Computed values

DFT (r2SCAN) predicts that InTc in No. 139 has a λ⟨ω²⟩ (r2SCAN, with any SOC correction) of 140 meV², a logarithmic average phonon frequency ω_log in r2SCAN, including any spin-orbit correction of 16.9 meV and a clean-limit depairing current density of 0.00 MA/cm².